DFT results

## cinnabar mercury telluride, temperature: 600, bands: hse06, carriers: holes, doping: 19
r2SCAN's bands fitted to HSE06's (with spin-orbit coupling) results
energy gap E_g of the band structure used, at the HSE06+SOC level: 1.19 eV

## CsHgScF6 [P312]
r2SCAN results
computed VBM–CBM gap: 3.97 eV

## orthorhombic calcium hafnate
r2SCAN results
elastic stiffness C44: 90.9 GPa
elastic stiffness C55: 109 GPa
elastic stiffness C66: 103 GPa

## tetragonal In₅Ni [I4/mcm], substitutional Ge on the In site (10-fold site), 1 in 20
PBEsol results
remark: doubtful
density of states within about 0.4 eV of the Fermi energy: 0.342 states/eV per atom

## TiMoS4 [R3m]
r2SCAN+rVV10 results
remark: doubtful: it includes the strain energy of another functional's geometry
ΔE_f: -1.22 eV per atom

## orthorhombic ordered ZnSb₀.₅As₀.₅ [P2₁2₁2₁]
r2SCAN+rVV10 results
density: 6.31 g/cc
ΔE vs. competing phases: 43 meV/atom
E_coh: 2.41 eV per atom

## tetragonal Cu₂LaSb₂O₄Se₂ [I4/mmm]
r2SCAN+rVV10 results
DOS at E_F: 0.20 per eV per atom

## triclinic V₃Li₄OF₁₁ [P1]
r2SCAN+U results
mean atomic volume: 10.4 A^3/atom

## tetragonal ordered In₀.₆Ga₀.₄ [P4/mbm]
r2SCAN results
L*: 95
a* value: 0.00
b*: 0.00
C* (CIELAB color): 0.00

## 4Hc-tantalum diselenide
r2SCAN+rVV10 results
number of electrons in occupied 5d states per Ta atom: 3.9
number of electrons in occupied 4p states per Se atom: 4.3
E_F-referenced center of mass of the occupied Se 4p partial DOS: -3.19 eV

## tetragonal BiMnRb [P4/nmm]
r2SCAN+rVV10 results
hole eff. mass (ab plane): 0.47 m_0

## orthorhombic Ta₅EuK₂O₁₅ [Pbam]
r2SCAN shifted to the HSE06 gap results
zero-frequency electronic refractive index: 2.04
ε_∞: 4.18
refractive index at 589 nm: 2.12
double refraction at long wavelengths: 0.036
optical birefringence at 589 nm: 0.055
E_onset (direct absorption, α = 1/μm): 2.48 eV

## tetragonal GaAu₅Sb [P4/mmm]
r2SCAN results
ε″ (interband, 3 eV): 7.6
ε″ (interband, 5 eV): 5.3

## Na2MnThSe4 [P2/m]
r2SCAN+rVV10 results
separation of the two highest valence bands in the VBM spin channel: 0.45 eV

## trigonal NbBaP₂O₈ [P3̄m1]
PBEsol+DMFT results
largest screened d-shell local moment in the paramagnetic phase: 0.877 Bohr magnetons
largest instantaneous d-shell magnetic moment: 1.486 Bohr magnetons

## rhombohedral ordered PbS₀.₂Se₀.₈ [R3m]
HSE06 results
mean atomic volume: 37.8 A^3/atom